CsInTe2 (space group I-42d) (temperature: 300, bands: hse06, carriers: electrons, doping: 19) was studied in AMSET without the carriers' screening of phonons (r2SCAN's bands fitted to HSE06's, with spin-orbit coupling), where its Seebeck coefficient with 10¹⁹ electrons per cm³ at 300 K by AMSET equals -166 μV/K, its peak power factor with electrons at 300 K by AMSET equals 1.4 μW/(cm K²), its peak power factor with electrons at 300 K by AMSET along the best axis equals 1.5 μW/(cm K²), its ratio of the best axis's peak power factor with electrons at 300 K by AMSET to the worst axis's at that doping equals 1.6 and its peak figure of merit with electrons at 300 K for an assumed lattice equals 0.04. CdSnO3 (cadmium metastannate) (space group Pnma) (temperature: 300, bands: hse06, carriers: electrons, doping: 19) was studied in AMSET (r2SCAN's bands fitted to HSE06's, with spin-orbit coupling), where its Seebeck coefficient with 10¹⁹ electrons per cm³ at 300 K by AMSET equals -101 μV/K, its peak power factor with electrons at 300 K by AMSET equals 2.9 μW/(cm K²), its peak power factor with electrons at 300 K by AMSET along the best axis equals 2.9 μW/(cm K²), its ratio of the best axis's peak power factor with electrons at 300 K by AMSET to the worst axis's at that doping equals 1.0 and its peak figure of merit with electrons at 300 K for an assumed lattice equals 0.08.